{"compound": "Dy2Tl5In", "space_group": "P4/mmm", "method": "r2SCAN", "remark": "4f moments left out", "magnetic moment [μB/atom]": 0.00}
{"compound": "Ga2PdMg6", "space_group": "P-62m", "system": "wavelength: 300, thickness: 10", "method": "PBEsol, from the optical spectrum", "plasma energy of the free electrons [eV]": 5.31}